Compound  Space group  Case  Theory  Formation enthalpy [eV/atom]
tetragonal SrAu6Si2  No. 123  -  r2SCAN meta-GGA  -0.33
tetragonal Mg3Ag2Zn  No. 123  -  r2SCAN meta-GGA  -0.17
orthorhombic MnCoAs  No. 62  -  r2SCAN meta-GGA  -0.29
hexagonal HgZnS2  No. 186  -  DFT-LDA  -0.56
orthorhombic Nd3Ti4O12  No. 62  -  r²SCAN+U  -3.56
monoclinic CaPb2SnTe4  No. 10  -  optPBE-vdW  -0.72
tetragonal LiLa2Pt4Si3  No. 115  -  r2SCAN meta-GGA  -1.15
trigonal YLuH2ClI3  No. 156  2/2 superlattice  r²SCAN+D3(BJ)  -1.65
Nb0.048Pt0.952Se2  No. 164  randomly substituted solid solution  r²SCAN+rVV10  -0.45
LaAu2  P6/mmm  -  r2SCAN meta-GGA  -0.89
tetragonal Tb2Os3Si5  No. 128  -  r2SCAN meta-GGA  -0.79
Ti8Co6PdPt  P2/m  -  SevenNet-l3i5 (machine-learned potential)  -0.50
monoclinic Yb4Mn2Sn5  No. 12  -  r2SCAN meta-GGA  -0.59
tetragonal Ti4CuAl3  No. 123  -  r2SCAN meta-GGA  -0.36
orthorhombic La2SnO5  No. 62  -  r²SCANh  -3.05
monoclinic BaSrAg2Sb2Se6  No. 6  -  GGA-PBEsol  -0.81